Calculated properties

Q: What does GFN1-xTB (tight binding) give for ordered In0.5Ga0.5N [Pmn21, no. 31]?
A: The unit cell volume (8 atoms) is 119.2 Å³.

Q: What does DFT (r2SCAN) give for TiCrNi6 [Pmm2, no. 25]?
A: The unit-cell volume is 89.50 Å³, the number of formula units Z is 1 and the volume per atom is 11.19 Å³.

Task: estimate the DFT (LDA) result for Cs2RbIrH6 [Fm-3m, no. 225].
Answer: unit cell volume (Z = 4) 654.7 Å³

Q: What does DFT (r2SCAN) give for BaPdH3 [P63/mmc]?
A: The unit cell volume (Z = 2) is 144.3 Å³.

Q: What does LDA+SOC give for Pt5AgSi [P4/mmm]?
A: The unit-cell volume is 106.0 Å³, the number of formula units Z is 1 and the volume per atom is 15.14 Å³.

Task: estimate the DFT (PBEsol) result for Sc4CoZnAl2 [R-3m, no. 166].
Answer: unit-cell volume (hexagonal axes) 425.1 Å³ and number of formula units Z 3

Q: What does r2SCAN+rVV10 give for NaBi2PaS6 [R3, no. 146]?
A: The unit cell volume (hexagonal axes, 30 atoms) is 786.9 Å³.

Q: What does PET-OMAD-S (machine-learned potential) give for TiNbGe2Si2 [F222, no. 22]?
A: The cell volume is 357.3 Å³ and the number of formula units Z is 4.

Task: estimate the DFT (r2SCAN) result for LiBSe2 [I-42d].
Answer: cell volume 283.9 Å³ and number of formula units Z 4

Task: estimate the DFT (r2SCAN) result for W3ReO12 [Cm, no. 8].
Answer: cell volume (Z = 2) 441.2 Å³ and volume per atom 13.79 Å³

Task: estimate the HSE12s result for Cs4Ag2CuAuTe4 [Imm2, no. 44].
Answer: unit-cell volume 889.6 Å³ and number of atoms in the cell 24

Task: estimate the DFT (PBE) result for Er2V2Cr2Ga5 [Ibam, no. 72].
Answer: unit cell volume (44 atoms) 726.4 Å³

Task: estimate the DFT (r2SCAN) result for Mg6AuIn3 [P21/m].
Answer: unit-cell volume (20 atoms) 430.6 Å³

Q: What does PET-OMAD-S (machine-learned potential) give for K4Ag2AsP [Amm2]?
A: The unit cell volume is 449.2 Å³ and the number of atoms in the cell is 16.

Task: estimate the DFT (PBEsol) result for ordered K0.5Rb0.5H [P4/mmm, no. 123].
Answer: volume of the conventional unit cell (4 atoms) 80.23 Å³

Q: What does DFT (PBEsol) give for Sc6MgZnO2 [Fm-3m]?
A: The unit-cell volume is 670.7 Å³, the number of formula units Z is 4 and the volume per atom is 16.77 Å³.